With DFT-PBE, we obtain for hexagonal Ho₃CdNiS₇ (P6₃, No. 173) a unit cell volume of 498.5 Å³ and a number of atoms in the cell of 24.
Calculations on monoclinic Cs₂MgAg₂P₂ (C2/m, No. 12) with hybrid DFT (HSE06) yield a unit cell volume (Z = 2) of 533.5 Å³.
Calculations on orthorhombic RaPd₅P₃ (Cmcm, No. 63) with DFT (r2SCAN) yield a cell volume of 644.4 Å³ and a number of formula units Z of 4.
Calculations on B1 SrS with PBE+D3 yield a unit-cell volume (Z = 4) of 217.9 Å³ and a volume per atom of 27.24 Å³.
With MACE-MPA-0+D3(BJ) (machine-learned potential), we obtain for tetragonal Hg₂OS (I4̄2d, No. 122) a unit cell volume (16 atoms) of 344.5 Å³.
With r2SCAN+rVV10, we obtain for cubic GeAs₄S₈ (F4̄3m, No. 216) a unit cell volume (Z = 4) of 1159 Å³.
With r2SCAN+U, we obtain for triclinic Rb₂NiPu₃O₁₂ (P1̄, No. 2) a cell volume V of 303.7 Å³, a number of atoms in the cell of 18 and a volume per atom of 16.87 Å³.
With r2SCAN+rVV10, we obtain for monoclinic AlNbTe₂I₅ (C2/m, No. 12) a unit cell volume of 1379 Å³, a number of formula units Z of 4 and a volume per atom of 38.31 Å³.
Calculations on ScHBrI (R3m) with rVV10 yield a unit-cell volume (hexagonal axes) of 262.4 Å³ and a number of atoms in the cell of 12.
With DFT (r2SCAN), we obtain for tetragonal K₃Mn₂P₂F (P4/nmm, No. 129) a unit cell volume (Z = 2) of 359.5 Å³.
With DFT-PBEsol, we obtain for ThPt5Sn (R-3m) a cell volume V (hexagonal axes) of 764.8 Å³, a number of formula units Z of 6 and a volume per atom of 18.21 Å³.
Calculations on trigonal Ta₂Cr₃CN₄ (P3m1, No. 156) with DFT-PBE yield a unit cell volume of 94.20 Å³ and a number of atoms in the cell of 10.
Calculations on trigonal LiCu₃Co₆O₁₂ (P3̄1m, No. 162) with DFT (r2SCAN) yield a volume of the conventional unit cell of 213.4 Å³ and a number of formula units Z of 1.
Calculations on rhombohedral SbB₅N₆ (R32, No. 155) with PBE+D3(BJ) yield a volume of the unit cell (hexagonal axes) of 375.6 Å³ and a number of atoms in the cell of 36.
With BEEF-vdW, we obtain for tetragonal CuAl₇ (P4/mmm, No. 123) a cell volume V of 125.5 Å³ and a number of atoms in the cell of 8.
With hybrid DFT (HSE06), we obtain for Cs2NaAsBr6 (Fm-3m) a unit cell volume of 1402 Å³ and a number of atoms in the cell of 40.